Co2Ag3Al3 (Cm) by DFT-HSE06 (remark: doubtful: it includes the strain energy of another functional's geometry) -> formation energy -0.08 eV/atom
CsRb3AuBr3 (Amm2) by optB86b-vdW (remark: doubtful: it includes the strain energy of another functional's geometry) -> formation energy -1.57 eV/atom
UO₂ (Fm3̄m) by BLYP -> formation energy -3.50 eV/atom [measured: formation enthalpy = -270 kcal/mol (fluorite)]
BiY₆Se₃ (P2₁/m) by DFT-r2SCAN -> formation energy -1.38 eV/atom
SrYAl4 (I-4m2) by DFT-PBEsol -> formation energy -0.26 eV/atom
α-Ti₄Bi₂O₁₁ by DFT-r2SCAN -> formation energy -2.75 eV/atom
Sr3O2 (Fddd) by DFT-r2SCAN -> formation energy -2.23 eV/atom
Mg₄N₂ClI (R3̄m) by r2SCAN+D4 (remark: doubtful: it includes the strain energy of another functional's geometry) -> formation energy -1.17 eV/atom